r²SCAN gives CuHf2S4 [Fd-3m] a cell volume V of 1099 Å³ and a number of atoms in the cell of 56.